| Crystal | Symmetry | Theory | Result |
|---|---|---|---|
| Hg3STe2 | I-4m2 | Stillinger-Weber (force field) | cell volume (Z = 2) 366.9 Å³ |
| MoSi2-type Cr2Al | - | PET-OMat-S (machine-learned potential) | conventional cell volume 76.95 Å³; number of atoms in the cell 6 |